First-principles data

Br2 Hg1 I2 Ti2 (space group C2/m) | BEEF-vdW (remark: doubtful: it relaxed to a cell whose proportions differ from the given one's by over 8%) | hole mass (harmonic mean over directions): 2.221 m_e | shear modulus (Hill average): 6.68 GPa | Young's modulus (Hill average): 16.53 GPa | highest zone-centre vibration of the computed cell: 278.9 cm⁻¹ | Poisson's ratio (Hill average): 0.236 | longitudinal speed of sound in a polycrystal: 1.997 km/s